Calculated properties

r²SCAN predicts that monoclinic Sc₃Hf₂Zr (space group P2₁/m) has a reflectance (450 nm) of 57 %, a reflectance (550 nm) of 55 %, a reflectance (633 nm) of 51 % and a reflectance (650 nm) of 51 %.